Computed values

crystal & space group & functional & result \\
\hline
Mn1 Pd1 Pt2 & I4/mmm, No. 139 & r2SCAN + spin-orbit coupling & magnetic anisotropy energy density 8.08 MJ/m³; MCA energy 3.0 meV per magnetic atom \\
Cu1 Hf2 Mn1 & P4/mmm, No. 123 & r2SCAN + spin-orbit coupling & magnetic anisotropy energy density 10.5 MJ/m³; MCA energy 4.5 meV per magnetic atom; magnetic anisotropy field H$_{K}$ 79 T; magnetic hardness parameter κ 10.86; theoretical maximum energy product 22 kJ/m³; spin magnetization μ₀M 0.33 T \\
Ir5 Mn1 Nb2 & Amm2, No. 38 & r2SCAN + spin-orbit coupling & magnetic anisotropy energy density 2.68 MJ/m³; MCA energy 2.0 meV per magnetic atom \\
MnZrO4 & P2/c & r2SCAN + spin-orbit coupling & magnetic anisotropy energy density 0.084 MJ/m³; MCA energy 0.033 meV per magnetic atom \\
Mn1 O6 Po1 Sr1 & P312, No. 149 & r2SCAN + spin-orbit coupling & magnetic anisotropy energy density 0.19 MJ/m³; MCA energy 0.15 meV per magnetic atom \\
F8 Mn2 Zr1 & C2/m, No. 12 & r2SCAN + spin-orbit coupling & magnetic anisotropy energy density 0.097 MJ/m³; MCA energy 0.044 meV per magnetic atom \\
ordered Hf$_{0.5}$Zr$_{0.5}$Fe & Fm$\bar{3}$m, No. 225 & r2SCAN + spin-orbit coupling & magnetic anisotropy energy density 2.52 MJ/m³; MCA energy 0.50 meV per magnetic atom \\
Ba2 Mn2 O1 Sb2 & P6$_{3}$/mmc, No. 194 & r2SCAN + spin-orbit coupling & magnetic anisotropy energy density 0.32 MJ/m³; MCA energy 0.19 meV per magnetic atom \\